r2SCAN gives In<sub>8</sub>LaSc<sub>7</sub>Se<sub>16</sub> in C2/m a volume of the unit cell of 1686 Å³, a number of atoms in the cell of 64 and a volume per atom of 26.35 Å³. r²SCANh predicts that CdGa4ON4 in R3m has a volume of the unit cell (hexagonal axes) of 360.3 Å³ and a number of atoms in the cell of 30. PET-OMat-S (machine-learned potential) predicts that AuCoPdSn<sub>2</sub> in P3m1 has a volume of the unit cell of 93.36 Å³ and a number of atoms in the cell of 5. r²SCAN+SOC gives CuLa<sub>2</sub>Si in Amm2 a volume of the unit cell of 203.7 Å³ and a number of atoms in the cell of 8. SevenNet-l3i5 (machine-learned potential) predicts that SOD-MgO has a volume of the unit cell of 179.6 Å³, a number of formula units Z of 6 and a volume per atom of 14.97 Å³. r2SCAN predicts that HKO in Cmc2<sub>1</sub> has a volume of the unit cell of 163.0 Å³ and a number of atoms in the cell of 12. r²SCAN+rVV10 predicts that FeS<sub>2</sub>V in C2/c has a volume of the unit cell (32 atoms) of 490.2 Å³. r2SCAN gives NOsW<sub>2</sub> in P4/nmm a volume of the unit cell (8 atoms) of 101.4 Å³. r2SCAN gives wurtzite CdSe in P63mc a volume of the unit cell of 115.7 Å³ and a number of atoms in the cell of 4. r2SCAN predicts that AlNY<sub>3</sub> in Pm-3m has a volume of the unit cell of 108.5 Å³, a number of atoms in the cell of 5 and a volume per atom of 21.69 Å³. MACE-MPA-0+D3(BJ) (machine-learned potential) predicts that HgO<sub>2</sub>Zn in P3m1 has a volume of the unit cell of 176.4 Å³, a number of formula units Z of 3 and a volume per atom of 14.70 Å³. HSE06 predicts that MgSiF6 in I4/m has a volume of the unit cell of 194.4 Å³ and a number of formula units Z of 2. r2SCAN gives Be3Ti2N4 in P63/mmc a volume of the unit cell of 144.7 Å³ and a number of formula units Z of 2. r2SCAN predicts that HfSn3S8 in I-42m has a volume of the unit cell (24 atoms) of 522.7 Å³ and a volume per atom of 21.78 Å³. PBE gives NiAs-type IrSn in P6<sub>3</sub>/mmc a volume of the unit cell of 79.70 Å³ and a number of formula units Z of 2. PBEsol gives CaP<sub>2</sub>Pd<sub>2</sub> in I4/mmm a volume of the unit cell (10 atoms) of 162.7 Å³ and a volume per atom of 16.27 Å³.